First-principles data

With r2SCAN+SOC, we obtain for Cs2SeBr6 (cesium hexabromoselenate) (#225) a r2SCAN+SOC band gap of 1.88 eV.
With DFT (PBEsol), we obtain for the W-Co compound W5Co (#65) a total magnetic moment per atom of 0.26 μ_B/atom.
Calculations on In2AlAsSb2 (P3m1) with DFT (PBEsol) yield a softest optical mode frequency at q = 0 (negative if unstable) of 31.69 cm^-1, a Tr(κL)/3 at 300 K of 9.847 W/m·K, a 300 K lattice thermal conductivity (LTC) transverse to the c axis of 10.85 W/m·K, a lattice contribution to the c-axis thermal conductivity at 300 K of 7.844 W/m·K and an isotopically pure lattice thermal conductivity κ_pure at 300 K, averaged over x, y and z of 9.891 W/m·K.
With PET-MAD-S 1.6 (machine-learned potential), we obtain for Hf3SnSe7Te (P3m1) (remark: doubtful: it includes the strain energy of another functional's geometry) an E_f of -1.21 eV atom⁻¹.
With DFT (r2SCAN), we obtain for HfCrFe (Imma) a mean Bader atomic volume of hafnium of 14.8 Å3, a mean Bader atomic volume of chromium of 14.4 Å3 and a mean Bader atomic volume of iron of 15.8 Å3.
Calculations on cobalt titanium nickel nitride (CoTiNi2N) (#123) with PBEsol+SOC (remark: doubtful) yield a total magnetic moment per atom of 0.00 μ_B/atom.
Calculations on WF5 (tungsten pentafluoride) (#15) with r2SCAN+U+rVV10 yield a C44 of 2.7 GPa, a C55 of 22.1 GPa, a C66 of 11.4 GPa, a C15 of 4.0 GPa, a C25 of 0.5 GPa and a C35 of 21.8 GPa.
Calculations on Nd5Ni6In11 (Cmmm) with DFT (r2SCAN) yield a bulk modulus of 85 GPa.
Calculations on K3NpO2F5 (I41/amd) with r2SCAN+U yield a computed energy band gap of 2.21 eV.
With PBEsol+SOC, we obtain for the Co-Pt compound CoPt7 (#225) ((001)-layered antiferromagnetic order) a DOS within ~0.4 eV of EF of 1.393 states/eV per atom, a largest on-site spin moment of 1.989 μB and a maximum absolute local orbital moment of 0.056 μB.
Calculations on potassium lithium uranium selenide (K2Li2USe4) (#12) (for T = 300 K) with r2SCAN+rVV10 yield an a-axis lattice thermal conductivity of a single 100 nm grain of 1.4 W/m·K, a lattice contribution to the thermal conductivity along b within one grain of size 100 nm of 2.7 W/m·K and a phonon thermal conductivity in the c direction inside one 100 nm grain of 0.85 W/m·K.
Calculations on AlB2N3 (#186) (ε_biax = -1.5% in the (0001) plane) with hybrid DFT (HSE06) yield a computed energy band gap of 4.98 eV.
With MGGAC, we obtain for tetragonal CHN (#107) (at a pressure of 4 GPa) a computed energy band gap of 6.94 eV.
Calculations on scandium molybdenum boride (ScMo2B6) (#191) with DFT (PBEsol) yield a DOS within ~0.4 eV of EF of 0.393 states/eV per atom, a VRH shear modulus G of 204.6 GPa, a VRH Young's modulus of 493.9 GPa, an elastic stiffness constant C11 of 603.1 GPa, an elastic stiffness constant C12 of 109.9 GPa and an elastic stiffness constant C13 of 178.3 GPa.
Calculations on 1L-PbI2 on an AuAl2(111) electrode with r2SCAN+rVV10 yield an unrelaxed interfacial cleavage energy of 0.276 J/m^2, an interfacial separation d_int of 3.145 Å, a WF of the contact of 4.364 eV and a vacuum level change (sheet-covered minus bare surface) of -0.376 eV.
Calculations on the Ba-Ag-Au-In compound Ba2AgAu4In3 (#115) with DFT (r2SCAN) yield a density of states at the Fermi level with spin-orbit coupling of 0.50 per eV per atom.
Calculations on ordered Sr0.2Ca0.8Pd (#123) with DFT (r2SCAN) yield a real part of the dielectric function at 633 nm of -12 and an optical dielectric constant (imaginary part, 633 nm) of 9.0.
With DFT (r2SCAN), we obtain for Pb2MgWO6 (Fm-3m) an E_hull of 16 meV per atom, a cohesive energy of 5.32 eV atom⁻¹, a density of 9.42 g/cm3 and a DFT+SOC formation energy of -2.009 eV atom⁻¹. As measured, Pb2MgWO6 (C2221) has a density of 9190 kg/m³.
Calculations on Ba6Br2P2S (#12) with r2SCAN+rVV10 yield an electric field gradient (EFG) Vzz at bromine nuclei of -1.26 ×10²¹ V/m², an electric field gradient asymmetry η at the bromine nucleus of 0.43, a Br quadrupolar coupling magnitude of 9.41 MHz and a highest nuclear quadrupole resonance frequency of bromine of 4.85 MHz.
Calculations on Fe-P-Co glass (24 at.% P and 7 at.% Co, balance Fe) with DFT (r2SCAN) (remark: a learned potential made the glass; this method failed its lab check) yield a κ_lat at T = 300 K of 0.83 W/m·K.
With r2SCAN+rVV10, we obtain for Mo(110) (Im-3m) on a BaO(100) (Fm-3m) substrate (remark: this method failed a lab check: work of separation) an ideal work of separation of 1.17 J/m^2.
With DFT (r2SCAN), we obtain for the Nb-Ir-In compound Nb3Ir2In3 (#189) a worst-axis ρ0λ of 26.8 ×10⁻¹⁶ Ω m².
With DFT (r2SCAN), we obtain for Y3Mg2Au3Cd (Amm2) a plasma energy ħω_p of 3.91 eV, an rms band velocity at the Fermi level of 4.49 ×10⁵ m/s, an electrical resistivity times electron MFP of 16.1 ×10⁻¹⁶ Ω m², an ωp,min of 3.24 eV, a maximum plasma energy ħω_p of 4.87 eV and a ρλ product along the best axis of 9.47 ×10⁻¹⁶ Ω m².
Calculations on BaO8PtS2 (#12) with DFT (r2SCAN) yield a C44 of 31.0 GPa, a C55 of 14.4 GPa, a C66 of 8.4 GPa, a C15 of 3.2 GPa, a C25 of -9.1 GPa and a C35 of -10.5 GPa.
Calculations on BaCFO3Rb (#187) with DFT (r2SCAN) yield an electric field gradient (EFG) Vzz at rubidium nuclei of -2.96 ×10²¹ V/m², an electric field gradient asymmetry η at the rubidium nucleus of 0.00, a Rb quadrupolar coupling magnitude of 9.56 MHz, a highest nuclear quadrupole resonance frequency of rubidium of 4.78 MHz, an electric field gradient (EFG) Vzz at barium nuclei of -0.185 ×10²¹ V/m² and an electric field gradient asymmetry η at the barium nucleus of 0.00.
With r2SCAN+rVV10, we obtain for a self-trapped electron in W2SeS3 (Pm) (remark: no self-trapped carrier was found) a self-trapping energy of 0.00 eV.
With DFT (PBEsol), we obtain for AsN6Sb (#146) ([11-20] axis strained uniaxially by +1%) (remark: without LO-TO splitting) a highest phonon wavenumber at q = 0 (without LO–TO splitting) of 913 cm^-1.
Calculations on ZrO2(001) (P4_2/nmc) on a TiAl(110) (P4/mmm) substrate with r2SCAN+rVV10 (remark: this method missed its lab check) yield an electronic contribution to the film's out-of-plane dielectric constant of 4.72.
Calculations on O6PdTeZn (#163) with DFT (r2SCAN) yield an E_hull of 0.0 meV per atom, a cohesive energy of 3.76 eV atom⁻¹, a density of 6.54 g/cm3 and a DFT+SOC formation energy of -0.990 eV atom⁻¹.
Calculations on potassium strontium boride (KSrB12) (#225) with DFT (r2SCAN) yield an interband imaginary permittivity ε″ at 0.5 eV of 13, an interband imaginary permittivity ε″ at 0.75 eV of 11, an interband imaginary permittivity ε″ at 1 eV of 3.7, an interband imaginary permittivity ε″ at 1.25 eV of 1.8, an interband imaginary permittivity ε″ at 1.5 eV of 1.0 and an interband imaginary permittivity ε″ at 2 eV of 0.21.
Calculations on bismuth nickel telluride (BiNi2Te2) (#194) with r2SCAN+rVV10 yield a C11 of 122 GPa, a C12 of 55.4 GPa, a C13 of 27.9 GPa, a C33 of 47.3 GPa and a C44 of 20.4 GPa.
Calculations on Si23.2Mg18.2O46.2N12.3 glass with r2SCAN+rVV10 (remark: a learned potential made the glass) yield a density of 2.83 g/cm3.